DFT results

K2GeP2 in Ibam
functional: AMSET without the carriers' screening of phonons (r2SCAN's bands fitted to HSE06's, with spin-orbit coupling)
hole mobility at 900 K (AMSET): 1 cm2/V·s
p-type PF_max (AMSET, 900 K): 3.4 μW/(cm K²)
Seebeck coefficient calculated with AMSET at 900 K and a hole concentration of 10¹⁹ cm⁻³: 537 μV/K
ZT_max (p-type, T = 900 K, κph assumed): 0.27
hole mobility μh at 900 K along the second-highest-mobility axis (AMSET): 0.0 cm2/V·s
1/τ_POP (holes, pure crystal, 900 K): 765.0 per ps